{"compound": "K4LiPa3Se8", "space_group": "No. 166", "method": "r²SCAN+rVV10", "resistivity times mean free path along worst axis [×10⁻¹⁶ Ω m²]": 647, "spin polarisation of current [%]": 100}
{"compound": "LiFeAs", "space_group": "No. 129", "method": "r2SCAN meta-GGA", "magnetic moment [μB per atom]": 0.00}